DFT results

Compound & Space group & Method & Remark & Formation energy [eV/atom] & experiment \\
\hline
In2BP3O12 & P63/m & revPBE+D3 & - & -2.01 & - \\
Mn3ZnSeTe3 & P3m1, #156 & MS2 & - & -0.31 & - \\
TiTa3 & Immm, #71 & DFT-r2SCAN & - & 0.06 & - \\
monoclinic CrCl3 & - & BEEF-vdW & - & -1.31 & formation enthalpy = -560 kJ/mol (monoclinic) \\
Si13C & Imm2, #44 & DFT-PBEsol & - & 0.09 & - \\
Mn4N & Pm-3m, #221 & SevenNet-0 (machine-learned potential) & - & -0.15 & formation enthalpy = -0.26 eV/atom (ε) \\
RbCaSbI6 & P312 & DFT-PBEsol & - & -1.21 & - \\
Hg3ZnSe2Te2 & R3m & DFT-PBEsol & - & -0.21 & - \\
C15 RbBi2 & - & r2SCAN+rVV10 & - & -0.38 & - \\
CrNbO3 & R-3, #148 & WC & doubtful: it includes the strain energy of another functional's geometry & -2.15 & - \\
KPd2Bi2 & C2/m, #12 & r2SCAN+rVV10 & - & -0.36 & - \\
MgPtAl2O6 & P-1, #2 & DFT-r2SCAN & - & -2.41 & - \\